First-principles data

Na2ThBr6 (sodium thorium bromide) (Pnnm) was studied in DFT-HSE06, where its computed least direct gap equals 5.45 eV, its computed band gap with spin-orbit coupling equals 5.25 eV and its computed least direct gap with spin-orbit coupling equals 5.34 eV.

Within DFT-HSE06, Ba2AuScO4 (barium gold scandium oxide) (P4/mmm) is found to have a computed least direct gap of 3.10 eV, a computed band gap with spin-orbit coupling of 2.90 eV and a computed least direct gap with spin-orbit coupling of 3.03 eV.